First-principles data

According to r2SCAN, SrLiP (P63/mmc) has an incompressibility of 48 GPa.
According to r2SCAN with HSE06 band edges, interstitial Cu in Si5O(PO4)6 (R-3) (in the growth that favours it most) has a formation energy at the VBM for charge state +2 of -2.29 eV, a formation energy at the VBM for charge state +1 of -1.40 eV, a formation energy at the VBM for charge state 0 of 3.93 eV and a formation energy at the VBM for charge state -1 of 9.04 eV.